Simulation summary

Within r²SCAN, SnTi6Pb2Sr3O18 [#8] is found to have a unit cell volume of 783.0 Å³, a number of formula units Z of 2 and a volume per atom of 13.05 Å³. silicon diselenide [#194] was studied in PBEsol+D3(BJ), where its unit cell volume equals 113.4 Å³, its number of formula units Z equals 2 and its volume per atom equals 18.90 Å³. Ge2Si [#119] was studied in HSE12s, where its unit cell volume equals 261.9 Å³ and its number of formula units Z equals 4. thallium tellurite [#14] was studied in r²SCAN, where its unit cell volume (24 atoms) equals 515.8 Å³ and its volume per atom equals 21.49 Å³. Tb2Ba3P4S16 [#60] was studied in BEEF-vdW, where its unit cell volume equals 2627 Å³, its number of atoms in the cell equals 100 and its volume per atom equals 26.27 Å³. Within GGA-PBEsol, Mg4KPAs2 [#123] is found to have a unit cell volume of 193.4 Å³ and a number of atoms in the cell of 8. Within r²SCAN, RhLaAs [#109] is found to have a unit cell volume (Z = 4) of 264.4 Å³. AuCuPt2Mn4 [#21] was studied in r²SCAN, where its unit cell volume (16 atoms) equals 234.1 Å³. TaNb3C4 [Pm-3m] was studied in r²SCAN, where its unit cell volume equals 89.75 Å³ and its number of atoms in the cell equals 8. C15 ZrFe2 [Fd-3m] was studied in r²SCAN, where its unit cell volume (Z = 8) equals 358.1 Å³. Within GGA-PBEsol, matlockite-type gadolinium oxychloride is found to have a unit cell volume of 103.5 Å³ and a number of formula units Z of 2. Within GGA-PBEsol, V3BaO8 [#12] is found to have a unit cell volume (Z = 2) of 359.2 Å³ and a volume per atom of 14.97 Å³. Within SevenNet-0 (machine-learned potential), NiVGe2Si2 [#22] is found to have a unit cell volume of 329.5 Å³, a number of formula units Z of 4 and a volume per atom of 13.73 Å³. Within PET-OMAD-S (machine-learned potential), AgAu2 [#63] is found to have a unit cell volume (Z = 4) of 202.0 Å³. Within r2SCAN+rVV10, Te [P3121] is found to have a unit cell volume (3 atoms) of 103.2 Å³. Ti2CaSrO6 [#26] was studied in r2SCAN+rVV10, where its unit cell volume equals 230.0 Å³, its number of formula units Z equals 2 and its volume per atom equals 11.50 Å³. Within r²SCAN, ordered Hg0.5Zn0.5GeAs2 [#82] is found to have a unit cell volume of 382.9 Å³ and a number of atoms in the cell of 16. Within PET-OMat-S (machine-learned potential), rhombohedral dysprosium oxyfluoride is found to have a unit cell volume (hexagonal axes, 18 atoms) of 240.9 Å³. AlRe8Zr3 [#156] was studied in r²SCAN, where its unit cell volume equals 203.5 Å³, its number of formula units Z equals 1 and its volume per atom equals 16.96 Å³. Zn6CuV [#123] was studied in r²SCAN, where its unit cell volume equals 109.5 Å³, its number of atoms in the cell equals 8 and its volume per atom equals 13.69 Å³. Within r2SCAN+rVV10, SnGaLa [#63] is found to have a unit cell volume (Z = 4) of 337.3 Å³. CrS2 [R3m] was studied in r2SCAN+D3(BJ), where its unit cell volume (hexagonal axes, 9 atoms) equals 144.4 Å³ and its volume per atom equals 16.05 Å³. Hg6Cd2SSeTe6 [#6] was studied in r²SCAN, where its unit cell volume equals 534.8 Å³ and its number of formula units Z equals 1. potassium triborate [#14] was studied in revTPSS, where its unit cell volume (108 atoms) equals 1345 Å³.